Calculated properties

Compound & Symmetry & Functional & Result \\
\hline
MgSc$_{2}$Ta & Cmmm & PET-MAD-S 1.6 (machine-learned potential) & volume of the unit cell 175.9 Å³; number of atoms in the cell 8 \\
AuI$_{2}$Rb & I-42d & PBE & volume of the unit cell (Z = 8) 2051 Å³ \\
Co$_{3}$O$_{12}$Si$_{4}$ & C2/m & r2SCAN+U & volume of the unit cell (Z = 2) 442.7 Å³ \\
BaKNbO$_{6}$Sn & F-43m & PBEsol & volume of the unit cell 534.5 Å³; number of formula units Z 4 \\
Al$_{3}$AsV$_{12}$ & Pmmm & r2SCAN & volume of the unit cell (16 atoms) 218.7 Å³ \\
AgScZr$_{2}$ & P4mm & r2SCAN & volume of the unit cell (4 atoms) 87.40 Å³; volume per atom 21.85 Å³ \\
ordered Mg$_{0.5}$Zn$_{0.5}$LaIn & Immm & PBEsol & volume of the unit cell (12 atoms) 317.8 Å³ \\
CoGeMnZr & F-43m & r2SCAN & volume of the unit cell (16 atoms) 216.2 Å³; volume per atom 13.51 Å³ \\
CdO$_{4}$RuSr & I4mm & PBEsol & volume of the unit cell (Z = 2) 179.1 Å³; volume per atom 12.79 Å³ \\
BaLa$_{3}$Pd & I4mm & r2SCAN & volume of the unit cell 395.6 Å³; number of atoms in the cell 10 \\
YPa3N4 & P4/nmm & r2SCAN & volume of the unit cell 480.0 Å³; number of formula units Z 4 \\
AlF$_{5}$Sn & P2$_{1}$/c & r2SCAN & volume of the unit cell (Z = 4) 387.0 Å³; volume per atom 13.82 Å³ \\
Pd$_{3}$Ti & I4/mmm & OFR2 & volume of the unit cell (Z = 2) 116.9 Å³; volume per atom 14.61 Å³ \\
AgIr$_{3}$ & Pm-3m & PET-OMat-S (machine-learned potential) & volume of the unit cell 60.65 Å³; number of atoms in the cell 4; volume per atom 15.16 Å³ \\
B$_{2}$GaO$_{6}$Sr & R-3 & HSE06 & volume of the unit cell (hexagonal axes, Z = 3) 341.6 Å³ \\
HgPb$_{4}$Pd & I422 & optB88-vdW & volume of the unit cell (12 atoms) 325.9 Å³; volume per atom 27.16 Å³ \\